Simulation summary

When MgTi5In2 (Amm2) is calculated with DFT (r2SCAN), the average Bader volume of Mg is 6.4 Å3, the average Bader volume of Ti is 16.5 Å3 and the average Bader volume of In is 31.3 Å3.

We ran DFT (r2SCAN) on ZrIrGe2 (Immm) and found that its average Bader volume of Zr is 15.1 Å3, its average Bader volume of Ir is 22.0 Å3 and its average Bader volume of Ge is 16.9 Å3.

We ran r2SCAN+rVV10 on AgNb3VS8 (R3m) and found that its average Bader volume of Ag is 19.2 Å3, its average Bader volume of Nb is 12.7 Å3, its average Bader volume of V is 9.3 Å3 and its average Bader volume of S is 21.9 Å3.

When Ba3Zn9In2 (Immm) is calculated with DFT (r2SCAN), the average Bader volume of Ba is 26.5 Å3, the average Bader volume of Zn is 21.8 Å3 and the average Bader volume of In is 25.6 Å3.